DFT results

| formula | space group | theory | result |
|---|---|---|---|
| Sr$_{4}$RhI$_{3}$ | P2/c | r²SCAN+rVV10 | nearest neighbours (Sr–Rh) 2.83 Å; nearest neighbours (Sr–I) 3.32 Å |
| KMoCl$_{5}$ | C2/c | r²SCAN+U+rVV10 | nearest neighbours (Mo–Cl) 2.35 Å; nearest neighbours (K–Cl) 3.07 Å |
| Li$_{4}$Ca$_{3}$Si$_{2}$N$_{6}$ | C2/m | r2SCAN | nearest neighbours (Si–N) 1.71 Å; nearest neighbours (Li–N) 1.96 Å; nearest neighbours (Ca–N) 2.40 Å |
| Y6Sb5Se | C2/m | r²SCAN+rVV10 | nearest neighbours (Y–Se) 3.02 Å; nearest neighbours (Y–Sb) 3.06 Å |
| Hf$_{4}$C$_{2}$SbP | P$\bar{6}$m2 | r2SCAN | nearest neighbours (Hf–C) 2.30 Å; nearest neighbours (Hf–P) 2.63 Å; nearest neighbours (Hf–Sb) 2.99 Å |
| Ba$_{2}$La$_{4}$Ti$_{5}$O$_{18}$ | R3m | r2SCAN | nearest neighbours (Ti–O) 1.83 Å; nearest neighbours (La–O) 2.49 Å; nearest neighbours (Ba–O) 2.68 Å |
| MgGe$_{2}$O$_{5}$ | P$\bar{1}$ | r2SCAN | nearest neighbours (Ge–O) 1.75 Å; nearest neighbours (Mg–O) 2.02 Å |
| MnAsF₂ | Pm | r²SCAN+U+rVV10 | nearest neighbours (Mn–F) 2.12 Å; nearest neighbours (As–As) 2.33 Å |
| EuCm(PO4)2 | I-4m2 | r2SCAN | nearest neighbours (P–O) 1.54 Å; nearest neighbours (Cm–O) 2.39 Å; nearest neighbours (Eu–O) 2.39 Å |
| ZnNiRhO4 | Imma | r²SCAN+U | nearest neighbours (Zn–O) 1.96 Å; nearest neighbours (Rh–O) 1.98 Å; nearest neighbours (Ni–O) 2.01 Å |
| Pd3Ge | Cmcm | r2SCAN | nearest neighbours (Pd–Ge) 2.51 Å |
| LiSrPuO$_{5}$ | C2/c | r2SCAN | nearest neighbours (Pu–O) 1.90 Å; nearest neighbours (Li–O) 1.98 Å; nearest neighbours (Sr–O) 2.44 Å |
| RbKTiCl$_{6}$ | P312 | r²SCAN+rVV10 | nearest neighbours (Ti–Cl) 2.35 Å; nearest neighbours (K–Cl) 3.06 Å; nearest neighbours (Rb–Cl) 3.25 Å |
| Rh3GeBi2 | Cmc21 | r2SCAN | nearest neighbours (Rh–Ge) 2.45 Å; nearest neighbours (Rh–Bi) 2.73 Å |
| Li2ZrI6 | R-3 | r²SCAN+rVV10 | nearest neighbours (Zr–I) 2.87 Å; nearest neighbours (Li–I) 2.96 Å |
| Zr$_{2}$TiNb | P4/mmm | r2SCAN | nearest neighbours (Zr–Nb) 3.00 Å; nearest neighbours (Zr–Ti) 3.01 Å |
| Na$_{4}$P$_{2}$O$_{7}$ | P2$_{1}$2$_{1}$2$_{1}$ | r2SCAN | nearest neighbours (P–O) 1.52 Å; nearest neighbours (Na–O) 2.27 Å |
| CsSrSbBr$_{6}$ | P312 | r²SCAN+rVV10 | nearest neighbours (Sb–Br) 2.82 Å; nearest neighbours (Sr–Br) 3.03 Å; nearest neighbours (Cs–Br) 3.55 Å |
| Nb3Ni4Ge4 | Immm | r2SCAN | nearest neighbours (Ni–Ge) 2.30 Å; nearest neighbours (Nb–Ge) 2.69 Å |
| MnAu$_{8}$Ga$_{2}$ | P$\bar{1}$ | r2SCAN | nearest neighbours (Au–Ga) 2.57 Å; nearest neighbours (Mn–Au) 2.79 Å |
| Ho$_{6}$CoBi$_{2}$ | P$\bar{6}$2m | r²SCAN+rVV10 | nearest neighbours (Ho–Co) 2.81 Å; nearest neighbours (Ho–Bi) 3.23 Å |
| Hf$_{3}$FeZn | Fmmm | r2SCAN | nearest neighbours (Zn–Zn) 2.31 Å; nearest neighbours (Hf–Fe) 2.54 Å |
| Gd$_{6}$WO$_{12}$ | R$\bar{3}$ | r2SCAN | nearest neighbours (W–O) 1.94 Å; nearest neighbours (Gd–O) 2.22 Å |
| K2MnFeCl6 | I4/m | r²SCAN+U | nearest neighbours (Fe–Cl) 2.47 Å; nearest neighbours (Mn–Cl) 2.52 Å; nearest neighbours (K–Cl) 3.19 Å |